Calculations on Ra3NpO6 (C2/m) with r2SCAN yield a cell volume per atom of 19.6 A^3/atom.
Calculations on the point defect Eu_Na in Na2PbI4 (Cmmm) with DD-RSH-CAM yield a (+/−) thermodynamic transition level above the valence band edge of 3.65 eV, a (+/−) thermodynamic transition level below the conduction band edge of 0.74 eV, a (−/2−) thermodynamic transition level above the valence band edge of 3.88 eV, a (−/2−) thermodynamic transition level below the conduction band edge of 0.51 eV, a (2−/3−) thermodynamic transition level above the valence band edge of 4.25 eV and a (2−/3−) thermodynamic transition level below the conduction band edge of 0.15 eV.
Calculations on C2H6CsF2Ga (C2/c) with r2SCAN+rVV10 yield an elastic stiffness C46 of -0.4 GPa.
Calculations on rhombohedral MoS2(0001)/zinc-blende ZnTe(111)B with r2SCAN+rVV10 yield a separation work of 0.15 J/m^2, a smallest cross-interface atomic separation of 2.43 Å and an interface dipole of -0.81 eV.
With r2SCAN, we obtain for Fe3Ni (I4/mmm) a density of states at the Fermi level of 0.74 per eV per atom.
Calculations on La8AsP3S4 (R-3m) with r2SCAN+rVV10 yield a bare plasma frequency ωpl of 4.07 eV, a vF,rms of 6.87 ×10⁵ m/s, a resistivity–mean free path product (ρλ) of 21.1 ×10⁻¹⁶ Ω m², a plasma frequency along the direction where it is lowest of 4.04 eV, a maximum plasma energy ħω_p of 4.15 eV and a ρλ product along the best axis of 20.5 ×10⁻¹⁶ Ω m².
With r2SCAN+rVV10, we obtain for C18H32Cl2CoN12O4 (P-1) a distance to the convex hull of 159 meV per atom, an E_coh of 4.49 eV atom⁻¹ and a crystallographic density Dx of 1.52 g/cm3.
Calculations on Ge2SbSe3 (P21/m) with r2SCAN+rVV10 yield a number of electrons in occupied 4p states per Se atom of 4.3 and a centre of gravity of the occupied Se 4p states with respect to the Fermi energy of -3.18 eV.
Calculations on BaLaNbVO6 (I-4) with r2SCAN yield a net magnetic moment μ of 0.00 μB/atom.
With PBEsol, we obtain for WGe5C6 (C222) (remark: without LO-TO splitting) a top zone-centre optical mode of 761 1/cm.
Calculations on Ba3Sc2S6 (I4/mmm) with HSE06+SOC yield an intrinsic a-axis conductivity normalised by the relaxation time τ at 900 K of 5.4e-05 ×10¹⁸ per Ω m s.
Calculations on PtCu3 (Pmm2) (-2% uniaxial strain along [010]) with TASK yield an electronic DOS in a window of about ±0.2 eV centered on the Fermi energy of 0.286 states/eV per atom and a Fermi velocity averaged over the Fermi surface of 7.210 10⁵ m/s.
With PBEsol, we obtain for LiBa2O6Br (Fm-3m) an electron effective mass m* of 0.48 m_e.
With r2SCAN+SOC, we obtain for Cu2HgSiTe3S (Cm) (remark: The undoped crystal's own electrons and holes change the coefficient by 10 μV/K or more up to 10¹⁸ per cm³ at 300 K, up to 10¹⁹ at 600 K and up to 10²⁰ at 900 K, and the second set's often at heavier doping and lower temperature too. Those values, of which some even have their sign reversed, hang on the gap, and on giving electrons and holes the same relaxation time. r2SCAN usually makes a gap too narrow. HSE06 gives these bands a gap of 0.70 eV) a S (undoped, third-best conducting axis, 300 K) of -212 μV/K, a S (undoped, third-best conducting axis, 600 K) of -108 μV/K and a S (undoped, third-best conducting axis, 900 K) of -64 μV/K.
Calculations on Ir4InB4 (P42/n) with r2SCAN yield an Im ε_inter at ħω = 0.5 eV of 36, an Im ε_inter at ħω = 0.75 eV of 31, an Im ε_inter at ħω = 1 eV of 21, an Im ε_inter at ħω = 1.25 eV of 20, an Im ε_inter at ħω = 1.5 eV of 18 and an Im ε_inter at ħω = 2 eV of 17.
Calculations on HfSSe (P-3m1) with HSE06 yield a theoretical electronic band gap of 1.43 eV.
With G₀W₀@r2SCAN, we obtain for CuTe3 (Im-3m) a G0W0 electron lifetime at 2 eV of 8.5 fs, an electron IMFP at 2 eV (G0W0) of 11.1 nm, an electron IMFP at 5 eV (G0W0) of 3.7 nm, a hot-hole lifetime at 2 eV (G0W0) of 3.3 fs and a G0W0 hole inelastic mean free path at 2 eV of 0.6 nm.
Calculations on CaCu(CO3)2 (P-1) with r2SCAN+SOC yield a spin-only saturation magnetization μ₀M_s of 0.11 T.
Calculations on Ca2HfNbAs4 (P2/m) with r2SCAN yield a reflectance (λ = 450 nm) of 33 %, a reflectance (λ = 550 nm) of 34 %, a reflectance (λ = 633 nm) of 37 % and a reflectance (λ = 650 nm) of 37 %.
With PBEsol, we obtain for AuCu4In (P3m1) a cell volume per atom of 14.4 A^3/atom.
Calculations on FrCu2Cl6 (C2/m) with HSE06 yield a theoretical smallest direct gap of 0.66 eV and a theoretical band gap including spin-orbit coupling of 0.63 eV.
With r2SCAN+U, we obtain for AgNiAuF6 (P-31c) (at 300 K) a κph ∥ a of 1.9 W/mK, a lattice thermal conductivity along the b axis of 1.9 W/mK and a lattice thermal conductivity along the c axis of 1.1 W/mK.
With r2SCAN, we obtain for Y6Ag2N (P21/c) an average Bader volume per Y atom of 19.8 Å3, an average Bader volume per Ag atom of 41.7 Å3 and an average Bader volume per N atom of 16.4 Å3.
Calculations on PtNi2CuTi4 (P4mm) with PBEsol (remark: without LO-TO splitting) yield a top zone-centre optical mode of 273 1/cm.
With r2SCAN+rVV10, we obtain for CuTa2Se6 (C2/m) an orbital-resolved DOS at EF for Cu 3d (eV⁻¹ per Cu atom) of 0.51, an orbital-resolved DOS at EF for Ta 5d (eV⁻¹ per Ta atom) of 0.48 and an orbital-resolved DOS at EF for Se 4p (eV⁻¹ per Se atom) of 0.39.
Calculations on BaSb2O6 (P-31m) (at 600 K) with r2SCAN yield a v_median of heat carriers along the axis of largest κ of 2.2 km/s and a median lifetime of phonons carrying heat along the best-conducting direction of 4.7 ps.
Calculations on 3R-LaCuO2 (-1.6% biaxial strain in the (10-10) plane) with r2SCAN yield an energy difference ΔE with respect to the unstrained lattice of 5.738 meV per atom and an average in-plane normal stress (+ tensile, − compressive) of -3.232 GPa.
With r2SCAN+rVV10, we obtain for ThOTe (P4/nmm) (at 600 K) a cubic anharmonic force as a percentage of the harmonic force at classical thermal displacements of 18, a percentage of the inverse lifetime of heat-carrying phonons due to four-phonon collisions of 12 and a percentage contribution of tunneling to thermal conductivity of 7.
With HSE06, we obtain for the point defect Si_Al in B3 AlAs (remark: further charges may be stable) a (+/0) thermodynamic transition level above the valence band edge of 2.05 eV and a (+/0) thermodynamic transition level below the conduction band edge of 0.04 eV. Experiment gives AlAs (F-43m) a defect level below the conduction band of 70 meV (for Si, donor, approximate value, photoluminescence and cathodoluminescence) and a defect level below the conduction band of 0.07 eV (for Si, donor).
With r2SCAN, we obtain for Ca4Au (Pm-3m) an electronic DOS in a window of about ±0.2 eV centered on the Fermi energy of 0.949 states/eV per atom, a Drude plasma energy ħω_p averaged over directions of 3.554 eV and a mean ρ0 × λ over crystal directions of 20.65 10⁻¹⁶ Ω m².
With r2SCAN and HSE06, we obtain for CuP2O6 (C2/c) a wavenumber of the most intense infrared band of 1232 1/cm, a maximum IR mode intensity of 1967 km/mol, a total infrared intensity of 6797 km/mol and a highest LO frequency of the IR-active modes of 1357 1/cm.
Calculations on FeCoRhIr (Pmmm) with r2SCAN yield a bulk modulus of 233 GPa.